First-principles data

| crystal | space group | method | remark | alloy formation enthalpy from the I222 parent compounds BeZnI4 and BeZnBr4 [meV atom⁻¹] |
|---|---|---|---|---|
| BeZnIBr3 | P1, No. 1 | LDA | doubtful: it includes the strain energy of another functional's geometry | 4.859 |